Calculated properties

r2SCAN+U run on Am5V2O12 (space group C2/m) finished: magnetization M = 1.53 μ_B/atom
DFT-r2SCAN run on NaEuCu2F8 (space group I422) finished: magnetization M = 0.67 μ_B/atom
r2SCAN+rVV10 run on Rb3In2Bi3 (space group Cmcm, No. 63) finished: magnetization M = 0.00 μ_B/atom
HSE06+D3 run on orthorhombic CuGeO3 (remark: in its own antiferromagnetic order) finished: magnetization M = 0.00 μ_B/atom
DFT-PBEsol run on Ni8In (space group I4/mmm, No. 139), alternating spin-up and spin-down (001) planes finished: magnetization M = 0.00 μ_B/atom
r2SCAN+U run on BiMgCo3O8 (space group R-3m) finished: magnetization M = 0.00 μ_B/atom
rVV10+SOC run on Mn2Ga2Se5 (space group P-3m1) (remark: not the ground state) finished: magnetization M = 1.04 μ_B/atom
r2SCAN+rVV10 run on Cs2IrCl5F (space group I4mm, No. 107) finished: magnetization M = 0.11 μ_B/atom
r2SCAN+U run on Ni4RhTaO8 (space group Immm, No. 71) finished: magnetization M = 0.00 μ_B/atom
DFT-r2SCAN run on YSc3Ga2 (space group Pmc21, No. 26) finished: magnetization M = 0.37 μ_B/atom
r2SCAN+rVV10 run on Li4Y3PuTe8 (space group R-3m, No. 166) finished: magnetization M = 0.31 μ_B/atom
DFT-r2SCAN run on ScZrTi2Bi2 (space group I4mm, No. 107) finished: magnetization M = 0.00 μ_B/atom
r2SCAN+U run on Na3Mn2O6 (space group C2) finished: magnetization M = 0.45 μ_B/atom
revTPSS run on MnFe2Co3 (space group P4/mmm) finished: magnetization M = 2.30 μ_B/atom
r2SCAN+rVV10 run on Au2PuBr6 (space group C2/c, No. 15) finished: magnetization M = 0.00 μ_B/atom
DFT-r2SCAN run on Sc7Pt2S2 (space group Imm2, No. 44) finished: magnetization M = 0.05 μ_B/atom
r2SCAN+rVV10 run on Ca3(BO3)As (space group P63/mmc, No. 194) finished: magnetization M = 0.00 μ_B/atom
DFT-r2SCAN run on FeUSe3 (space group Cmcm, No. 63) finished: magnetization M = 0.00 μ_B/atom
DFT-HSE06 run on Co3NiAl4 (space group Im-3m, No. 229) finished: magnetization M = 0.39 μ_B/atom
DFT-r2SCAN run on Y12Co5In (space group Immm) finished: magnetization M = 0.00 μ_B/atom
mBEEF run on cubic Laves phase YCo2 (space group Fd-3m, No. 227), +1.6% biaxial (111) strain at constant perpendicular cell length finished: magnetization M = 0.61 μ_B/atom [lab value: unstrained YCo2 (amorphous): saturation moment per atom 1.07 μB (approximate, moment per Co atom)]
r2SCAN+rVV10 run on GeMoTe6 (space group C2/m, No. 12) finished: magnetization M = 0.13 μ_B/atom
r2SCAN+rVV10 run on La6CuAs2 (space group P-62m, No. 189) finished: magnetization M = 0.05 μ_B/atom
r2SCAN+rVV10 run on Ge2SiS6 (space group I212121, No. 24) finished: magnetization M = 0.00 μ_B/atom
r2SCAN+U run on Li4NiRhO6 (space group C2, No. 5) finished: magnetization M = 0.08 μ_B/atom
DFT-r2SCAN run on RbTlO2 (space group R-3m, No. 166) finished: magnetization M = 0.00 μ_B/atom
DFT-r2SCAN run on K2La2O(BO3)2 (space group P21/c) finished: magnetization M = 0.00 μ_B/atom
r2SCAN+rVV10 run on HfNiBi (space group F-43m, No. 216) finished: magnetization M = 0.00 μ_B/atom
r2SCAN+U run on CrRuO4 (space group I41md, No. 109) finished: magnetization M = 0.00 μ_B/atom
DFT-r2SCAN run on AgCuPdO4 (space group Imma, No. 74) finished: magnetization M = 0.01 μ_B/atom
DFT-r2SCAN run on Zr2Au (space group I4/mmm) finished: magnetization M = 0.00 μ_B/atom
rev-vdW-DF2 run on ZrSb (space group Cmcm, No. 63) finished: magnetization M = 0.00 μ_B/atom